Simulation summary

[r2SCAN+rVV10 with HSE06 band edges] SrO(100) (Fm-3m) on CsAgO(110) (I4/m): ΔEv (film relative to the substrate) = 0.175 eV, ΔEc (film relative to the substrate) = 2.22 eV
[r2SCAN+rVV10 with HSE06 band edges] MgCl2(0001) (P-3m1) on CdTe(110) (F-43m): ΔEv (film relative to the substrate) = -3.55 eV, ΔEc (film relative to the substrate) = 2.16 eV
[r2SCAN+rVV10 with HSE06 band edges] CdSe(100) (F-43m) on GeO2(100) (P42/mnm), coincidence cell 2: ΔEv (film relative to the substrate) = 3.53 eV, ΔEc (film relative to the substrate) = 1.17 eV
[r2SCAN+rVV10 with HSE06 band edges] LiF(100) (Fm-3m) on NaCl(100) (Fm-3m): ΔEv (film relative to the substrate) = -2.51 eV, ΔEc (film relative to the substrate) = 2.65 eV
[r2SCAN+rVV10 with HSE06 band edges] R-3c Al2O3(01-12) on P-31m SrSb2O6(10-11): ΔEv (film relative to the substrate) = 0.445 eV, ΔEc (film relative to the substrate) = 3.79 eV
[r2SCAN+rVV10 with HSE06 band edges] LiI(100) (Fm-3m) on Al5C3N(0001) (P63/mmc): ΔEv (film relative to the substrate) = -1.00 eV, ΔEc (film relative to the substrate) = 1.66 eV
[r2SCAN+rVV10 with HSE06 band edges] I-42d ZnGeP2(100) on Cmcm Ta3N5(110): ΔEv (film relative to the substrate) = 1.57 eV, ΔEc (film relative to the substrate) = 1.20 eV
[r2SCAN+rVV10 with HSE06 band edges] P43212 SiO2(001) on Fd-3m La2Sn2O7(100): ΔEv (film relative to the substrate) = -1.91 eV, ΔEc (film relative to the substrate) = 1.24 eV
[r2SCAN+rVV10 with HSE06 band edges] CaF2(111) (Fm-3m) on Al6Ge5(11-20) (R-3c): ΔEv (film relative to the substrate) = -6.54 eV, ΔEc (film relative to the substrate) = 2.15 eV
[r2SCAN+rVV10 with HSE06 band edges] NaCl(100) (Fm-3m) on La2O2Te(102) (I4/mmm): ΔEv (film relative to the substrate) = -3.69 eV, ΔEc (film relative to the substrate) = 0.375 eV
[r2SCAN+rVV10 with HSE06 band edges] K2SnCl6(111) (Fm-3m) on RbTmS2(0001) (R-3m) (remark: 4f levels left out): ΔEv (film relative to the substrate) = -3.19 eV, ΔEc (film relative to the substrate) = -2.67 eV
[r2SCAN+rVV10 with HSE06 band edges] MgF2(110) (P42/mnm) on KCl(100) (Fm-3m): ΔEv (film relative to the substrate) = -3.47 eV, ΔEc (film relative to the substrate) = -0.430 eV
[r2SCAN+rVV10 with HSE06 band edges] P4/nmm SrTiN2(001) on Fd-3m Si(100): ΔEv (film relative to the substrate) = -1.04 eV, ΔEc (film relative to the substrate) = -0.24 eV
[r2SCAN+rVV10 with HSE06 band edges] Cmce Bi2TeO6(110) on P-3c1 Mg4Ta2O9(0001): ΔEv (film relative to the substrate) = 0.497 eV, ΔEc (film relative to the substrate) = -2.42 eV
[r2SCAN+rVV10 with HSE06 band edges] CaSnO3(001) (Pnma) on AlInP2(100) (P-4m2) [zincblende (110)]: ΔEv (film relative to the substrate) = -2.72 eV, ΔEc (film relative to the substrate) = -0.701 eV
[HSE06 hybrid DFT] CdSnP2(110) (I-42d) on CuInSe2(110) (I-42d) (remark: not checked against measurements): ΔEv (film relative to the substrate) = -0.14 eV, ΔEc (film relative to the substrate) = 0.33 eV
[r2SCAN+rVV10 with HSE06 band edges] Pnma La2TiO5(001) on F-43m ZnTe(110): ΔEv (film relative to the substrate) = -2.11 eV, ΔEc (film relative to the substrate) = 0.95 eV
[r2SCAN+rVV10 with HSE06 band edges] RuAs2(101) (Pnnm) on Ge(100) (Fd-3m): ΔEv (film relative to the substrate) = -0.695 eV, ΔEc (film relative to the substrate) = -0.368 eV
[r2SCAN+rVV10 with HSE06 band edges] P31c Si3N4(10-10) on R-3m Ba3As2O8(01-12): ΔEv (film relative to the substrate) = 1.93 eV, ΔEc (film relative to the substrate) = 1.80 eV
[r2SCAN+rVV10 with HSE06 band edges] F-43m AgI(110) on F-43m GaAs(110): ΔEv (film relative to the substrate) = -0.570 eV, ΔEc (film relative to the substrate) = 0.400 eV
[r2SCAN+rVV10 with HSE06 band edges] PbTe(100) (Fm-3m) on PbS(100) (Fm-3m): ΔEv (film relative to the substrate) = -0.192 eV, ΔEc (film relative to the substrate) = -0.251 eV [experiment: the interface of PbS with PbTe: valence band offset 0.32 eV (PbS's edge is the higher, film, superlattice, derived from fitted carrier densities, magnetic-field-dependent Hall effect)]
[r2SCAN+rVV10 with HSE06 band edges] F-43m CdTe(100) on I-42d ZnSnSb2(100), fit 3 (remark: not checked against measurements): ΔEv (film relative to the substrate) = -1.10 eV, ΔEc (film relative to the substrate) = -0.17 eV
[r2SCAN+rVV10 with HSE06 band edges] NiO(100) (Fm-3m) on BaHfN2(001) (P4/nmm): ΔEv (film relative to the substrate) = -0.967 eV, ΔEc (film relative to the substrate) = 1.52 eV
[r2SCAN+rVV10 with HSE06 band edges] CaS(100) (Fm-3m) on CuAlO2(10-10) (P63/mmc): ΔEv (film relative to the substrate) = 0.800 eV, ΔEc (film relative to the substrate) = 0.692 eV
[r2SCAN+rVV10 with HSE06 band edges] BaTiF6(11-20) (R-3m) on BaSnF6(11-20) (R-3): ΔEv (film relative to the substrate) = 0.587 eV, ΔEc (film relative to the substrate) = -0.526 eV
[r2SCAN+rVV10 with HSE06 band edges] Ibam Ba2ZnAs2(110) on R-3m RbLaO2(0001): ΔEv (film relative to the substrate) = 2.61 eV, ΔEc (film relative to the substrate) = -1.02 eV
[r2SCAN+rVV10 with HSE06 band edges] RbNdS2(0001) (R-3m) on C(111) (Fd-3m) (remark: 4f levels left out): ΔEv (film relative to the substrate) = 2.24 eV, ΔEc (film relative to the substrate) = 0.0112 eV
[r2SCAN+rVV10 with HSE06 band edges] RuIn3(100) (P42/mnm) on TeO2(110) (P41212): ΔEv (film relative to the substrate) = 0.93 eV, ΔEc (film relative to the substrate) = -2.64 eV
[r2SCAN+rVV10 with dielectric-dependent hybrid r2SCAN band edges] AgInS2(110) (I-42d) on CdGeAs2(110) (I-42d) (remark: not checked against measurements): ΔEv (film relative to the substrate) = -1.00 eV, ΔEc (film relative to the substrate) = 0.30 eV
[HSE06 hybrid DFT] CuCl(110) (F-43m) on GaP(110) (F-43m) (remark: not checked against measurements): ΔEv (film relative to the substrate) = -0.03 eV, ΔEc (film relative to the substrate) = 0.11 eV
[r2SCAN+rVV10 with HSE06 band edges] BeSe(110) (F-43m) on ZnS(110) (F-43m): ΔEv (film relative to the substrate) = 0.41 eV
[r2SCAN+rVV10 with HSE06 band edges] HfSiO4(101) (I41/amd) on LaAlO3(110) (Pm-3m): ΔEv (film relative to the substrate) = -0.73 eV, ΔEc (film relative to the substrate) = 1.69 eV